{"compound": "triclinic Ag2Br8CsNb", "space_group": "P-1, #2", "method": "r2SCAN+rVV10", "conventional cell volume (12 atoms) [Å³]": 399.5}
{"compound": "trigonal As2CaMg2", "space_group": "P-3m1, #164", "method": "r2SCAN", "unit-cell volume (5 atoms) [Å³]": 116.5}
{"compound": "La12Rh6Sn", "space_group": "Im-3", "method": "r2SCAN", "volume of the conventional unit cell (38 atoms) [Å³]": 1116}
{"compound": "rock-salt barium monoselenide", "method": "PET-OMat-S (machine-learned potential)", "conventional cell volume (Z = 4) [Å³]": 299.1}
{"compound": "orthorhombic Cd3SSe2", "space_group": "Imm2, #44", "method": "Stillinger-Weber (force field)", "unit cell volume [Å³]": 320.4, "number of atoms in the cell": 12, "volume per atom [Å³]": 26.70}
{"compound": "triclinic Ge15O48RhSn8", "space_group": "P1, #1", "method": "r2SCAN", "unit cell volume (72 atoms) [Å³]": 949.7, "volume per atom [Å³]": 13.19}
{"compound": "tetragonal F6K2LaNa", "space_group": "P4/mbm, #127", "method": "BLYP+D3", "unit-cell volume [Å³]": 376.9, "number of atoms in the cell": 20}
{"compound": "orthorhombic GaIn2SeTe2", "space_group": "Immm, #71", "method": "r2SCAN", "conventional cell volume [Å³]": 325.1, "number of formula units Z": 2, "volume per atom [Å³]": 27.09}
{"compound": "orthorhombic GeSiTiV", "space_group": "Pmm2, #25", "method": "rSCAN", "unit cell volume [Å³]": 116.1, "number of formula units Z": 2}
{"compound": "monoclinic Mo2S2Sb", "space_group": "P21/m, #11", "method": "PBEsol", "unit-cell volume [Å³]": 184.3, "number of formula units Z": 2, "volume per atom [Å³]": 18.43}
{"compound": "tetragonal F2O3Pb2Ti", "space_group": "P4/nmm, #129", "method": "r2SCAN", "cell volume V [Å³]": 229.4, "number of formula units Z": 2}
{"compound": "tetragonal AlS4Si", "space_group": "I-4, #82", "method": "r2SCAN", "cell volume [Å³]": 267.7, "number of formula units Z": 2}
{"compound": "N2S3Cl2", "space_group": "P21", "method": "HSE06+D3", "cell volume V (14 atoms) [Å³]": 310.6, "volume per atom [Å³]": 22.18}
{"compound": "orthorhombic O6Sn5Zn", "space_group": "Pmm2, #25", "method": "PBE+D3(BJ)", "unit-cell volume (Z = 1) [Å³]": 209.4, "volume per atom [Å³]": 17.45}
{"compound": "wurtzite-stannite Cu2MgS4Si", "method": "r2SCAN", "cell volume V (16 atoms) [Å³]": 298.1}
{"compound": "rhombohedral MgSe5Zn4", "space_group": "R3m, #160", "method": "PBEsol", "unit cell volume (hexagonal axes) [Å³]": 694.3, "number of formula units Z": 3}